Calculated properties

According to r²SCAN+rVV10, MgInCl3 (space group No. 62) has a unit cell volume (20 atoms) of 484.6 Å³ and a volume per atom of 24.23 Å³.
At the CHGNet 0.3.0 (machine-learned potential) level, TaTiMn4B2 (space group Amm2) (remark: doubtful: it relaxed to a cell whose proportions differ from the given one's by over 8%) shows a unit cell volume of 172.7 Å³ and a number of formula units Z of 2.